First-principles data

BaH$_2$TeO$_2$F$_4$ (No. 31), electrons in the conduction band
functional: r²SCAN with spin–orbit coupling
remark: The electrons are so heavy that they may hop rather than move in bands, which the calculation assumes
S (300 K, doping 1e+18 cm⁻³): -762 μV K⁻¹
S (300 K, doping 1e+19 cm⁻³): -564 μV K⁻¹
S (300 K, doping 1e+20 cm⁻³): -366 μV K⁻¹
S (300 K, doping 1e+21 cm⁻³): -168 μV K⁻¹

Na$_2$H$_4$Te$_2$O$_7$ (No. 2), electrons in the conduction band
functional: HSE06 with spin–orbit coupling
S (300 K, doping 1e+18 cm⁻³): -662 μV K⁻¹
S (300 K, doping 1e+19 cm⁻³): -464 μV K⁻¹
S (300 K, doping 1e+20 cm⁻³): -269 μV K⁻¹
S (300 K, doping 1e+21 cm⁻³): -99 μV K⁻¹

beta-HfNBr, positive charge carriers (holes)
functional: r²SCAN with spin–orbit coupling
S (300 K, doping 1e+18 cm⁻³): 519 μV K⁻¹
S (300 K, doping 1e+19 cm⁻³): 323 μV K⁻¹
S (300 K, doping 1e+20 cm⁻³): 140 μV K⁻¹
S (300 K, doping 1e+21 cm⁻³): 35 μV K⁻¹

AgZn2GaO4 (I-42m), electrons
functional: r²SCAN with spin–orbit coupling
remark: The undoped crystal's own electrons and holes change the coefficient by 10 μV/K or more up to 10¹⁸ per cm³ at 600 K and up to 10¹⁹ at 900 K, and the second set's often at heavier doping and lower temperature too. Those values hang on the gap, and on giving electrons and holes the same relaxation time. r2SCAN usually makes a gap too narrow. HSE06 gives these bands a gap of 1.60 eV
S (300 K, doping 1e+18 cm⁻³): -280 μV K⁻¹
S (300 K, doping 1e+19 cm⁻³): -113 μV K⁻¹
S (300 K, doping 1e+20 cm⁻³): -32 μV K⁻¹

CdCu$_2$SiSe$_2$S$_2$ (No. 5), positive charge carriers (holes)
functional: r²SCAN with spin–orbit coupling
remark: The undoped crystal's own electrons and holes change the coefficient by 10 μV/K or more up to 10¹⁸ per cm³ at 900 K, and the second set's often at heavier doping and lower temperature too. Those values hang on the gap, and on giving electrons and holes the same relaxation time. r2SCAN usually makes a gap too narrow. HSE06 gives these bands a gap of 1.85 eV
S (300 K, doping 1e+18 cm⁻³): 590 μV K⁻¹
S (300 K, doping 1e+19 cm⁻³): 395 μV K⁻¹
S (300 K, doping 1e+20 cm⁻³): 218 μV K⁻¹
S (300 K, doping 1e+21 cm⁻³): 102 μV K⁻¹

YInO3 (P63cm), electrons
functional: r²SCAN with spin–orbit coupling
S (300 K, doping 1e+18 cm⁻³): -375 μV K⁻¹
S (300 K, doping 1e+19 cm⁻³): -187 μV K⁻¹
S (300 K, doping 1e+20 cm⁻³): -60 μV K⁻¹

WHfMgO$_6$ (No. 102), positive charge carriers (holes)
functional: HSE06 with spin–orbit coupling
S (300 K, doping 1e+18 cm⁻³): 582 μV K⁻¹
S (300 K, doping 1e+19 cm⁻³): 384 μV K⁻¹
S (300 K, doping 1e+20 cm⁻³): 196 μV K⁻¹
S (300 K, doping 1e+21 cm⁻³): 55 μV K⁻¹

Rb$_2$UO$_2$Cl$_4$·2H$_2$O (No. 2), electrons in the conduction band
functional: r²SCAN with spin–orbit coupling
remark: The electrons are so heavy that they may hop rather than move in bands, which the calculation assumes
S (300 K, doping 1e+18 cm⁻³): -757 μV K⁻¹
S (300 K, doping 1e+19 cm⁻³): -558 μV K⁻¹
S (300 K, doping 1e+20 cm⁻³): -359 μV K⁻¹
S (300 K, doping 1e+21 cm⁻³): -149 μV K⁻¹